## Ag1 Se2 Y1 (P2_12_12_1, orthorhombic)
DFT-r2SCAN results
ΔHf: -1.4 eV atom⁻¹

## Ge2 Y1 (Cmcm, orthorhombic)
DFT-r2SCAN results
bulk elastic modulus: 79 GPa

## C2 La1 Rh1 (Amm2, orthorhombic)
DFT-r2SCAN results
mean atoms-in-molecules (AIM) charge on La: 1.75 e
mean atoms-in-molecules (AIM) charge on Rh: -0.21 e
mean atoms-in-molecules (AIM) charge on C: -0.77 e

## Cl3 Eu1 Rb1 (R3c, rhombohedral)
r2SCAN+rVV10 shifted to the HSE06 gap results
direct absorption edge (α = 1 μm⁻¹): 3.74 eV
computed absorption threshold measured from the band-gap energy: 0.68 eV
direct absorption edge (α = 10 μm⁻¹): 3.94 eV
direct absorption coefficient at 589 nm: 0.00 per μm
ideal solar cell efficiency for a 0.5 μm thick absorber with direct absorption only: 1.1 %